{"compound": "Ag1 In3 Nd1", "space_group": "#107", "method": "PET-OMat-S (machine-learned potential)", "unit-cell volume (Z = 2) [Å³]": 257.1}
{"compound": "As4 Si3", "space_group": "#176", "method": "PET-OMat-S (machine-learned potential)", "unit-cell volume (Z = 2) [Å³]": 357.3}
{"compound": "Cd1 O2 Zn1", "space_group": "#33", "method": "r²SCAN", "unit-cell volume [Å³]": 221.4, "number of formula units Z": 4}
{"compound": "Bi3 Br2 O4 Tl1", "space_group": "#123", "method": "r²SCAN+rVV10", "unit-cell volume [Å³]": 203.9, "number of formula units Z": 1}
{"compound": "Mo3 Ti1", "space_group": "#71", "method": "r²SCAN+D3(BJ)-ATM", "unit-cell volume (Z = 2) [Å³]": 123.9}
{"compound": "n = 3 Ruddlesden–Popper Sr4Ti3O10", "method": "r²SCAN", "unit-cell volume [Å³]": 429.1, "number of atoms in the cell": 34}
{"compound": "LuScAl4S8", "space_group": "C2/m", "method": "r²SCAN", "unit-cell volume (28 atoms) [Å³]": 549.2}
{"compound": "C4 Ca3 Fe4 La1", "space_group": "#107", "method": "SevenNet-0 (machine-learned potential)", "unit-cell volume [Å³]": 398.2, "number of formula units Z": 2}
{"compound": "Lu1 Mn4 P2", "space_group": "#136", "method": "r²SCAN", "unit-cell volume [Å³]": 196.0, "number of formula units Z": 2}
{"compound": "Al3 Pt2", "space_group": "#166", "method": "MACE-MPA-0 (machine-learned potential)", "unit-cell volume (hexagonal axes) [Å³]": 231.8, "number of atoms in the cell": 15, "volume per atom [Å³]": 15.45}
{"compound": "Br6 La1 Rb3", "space_group": "#148", "method": "r²SCAN0", "unit-cell volume (hexagonal axes) [Å³]": 1386, "number of atoms in the cell": 30}
{"compound": "Sb1 Sc2 Te1", "space_group": "#166", "method": "AM05", "unit-cell volume (hexagonal axes) [Å³]": 294.8, "number of atoms in the cell": 12}
{"compound": "Br6 In1 K2 U1", "space_group": "#12", "method": "r²SCAN+U", "unit-cell volume (Z = 2) [Å³]": 796.4, "volume per atom [Å³]": 39.82}
{"compound": "Ag1 Cd2 Ga1 S3 Se1", "space_group": "#8", "method": "PBEsol", "unit-cell volume [Å³]": 377.4, "number of formula units Z": 2}
{"compound": "Mg1 S1 Se2 Zn2", "space_group": "#71", "method": "HSE06", "unit-cell volume [Å³]": 222.4, "number of atoms in the cell": 12}
{"compound": "Mg2Y2LuIn", "space_group": "P-3m1", "method": "PBEsol", "unit-cell volume [Å³]": 152.3, "number of atoms in the cell": 6}